Computed values

r2SCAN+U predicts that Ruddlesden-Popper K3Co2F7 has a spin polarisation of a current along its best direction of 0.0 %, a largest altermagnetic splitting of 0.00 eV, a mean altermagnetic splitting of 0.000 eV and a lead of the best altermagnetic order over the best other of -33.7 meV per magnetic atom.